Simulation summary

| Formula | Space group | Theory | Result |
|---|---|---|---|
| CaIr2SiTi | I-4m2 | r²SCAN | NN Ir–Si separation 2.48 angstrom; NN Ti–Ir separation 2.48 angstrom; NN Ca–Ir separation 3.13 angstrom |
| Cu5Au | P-62m | r²SCAN | dNN(Cu–Cu) 2.56 angstrom; NN Cu–Au separation 2.61 angstrom |
| C19H16N2O2 | P-1 | r2SCAN+rVV10 | NN C–H separation 1.08 angstrom; NN C–O separation 1.21 angstrom; dNN(N–N) 1.32 angstrom; NN C–N separation 1.34 angstrom; dNN(C–C) 1.38 angstrom |
| La9ScSn2 | P4/mmm | r²SCAN | dNN(La–La) 3.56 angstrom; NN La–Sn separation 3.57 angstrom; NN La–Sc separation 3.59 angstrom |
| NaTi2(P2O7)2 | P1 | r2SCAN+U | NN P–O separation 1.51 angstrom; NN Ti–O separation 1.92 angstrom; NN Na–O separation 2.33 angstrom |
| B2O3 | C2/m | r2SCAN+rVV10 | NN B–O separation 1.36 angstrom |
| AgAuMgY | F-43m | r²SCAN | NN Mg–Ag separation 3.00 angstrom; NN Y–Ag separation 3.00 angstrom; NN Y–Au separation 3.00 angstrom |
| Sc2Au3Al | P-3m1 | r²SCAN | NN Au–Al separation 2.75 angstrom; NN Sc–Au separation 2.82 angstrom |
| BaCrTeO6 | C2 | r²SCAN | NN Cr–O separation 1.85 angstrom; NN Te–O separation 1.92 angstrom; NN Ba–O separation 2.68 angstrom |
| Au13Cu2 | P-1 | r²SCAN | NN Cu–Au separation 2.79 angstrom; dNN(Au–Au) 2.81 angstrom |
| FeLaN2 | P3121 | r²SCAN | NN Fe–N separation 1.88 angstrom; NN La–N separation 2.51 angstrom |
| Cu4Mg8Y | I4/mmm | r²SCAN | dNN(Cu–Cu) 2.68 angstrom; NN Mg–Cu separation 2.74 angstrom; NN Y–Mg separation 3.23 angstrom |
| BaCa2In2Sr | P-3m1 | r²SCAN | NN Ca–In separation 3.28 angstrom; NN Sr–Ca separation 3.71 angstrom; NN Ba–In separation 3.92 angstrom |
| AsCuSSi | R3m | r²SCAN | NN Si–S separation 2.10 angstrom; NN Cu–S separation 2.27 angstrom; NN Cu–As separation 2.39 angstrom |
| HfPt | Pnma | r²SCAN | NN Hf–Pt separation 2.74 angstrom |
| As4W3 | C2/m | r²SCAN | NN W–As separation 2.51 angstrom |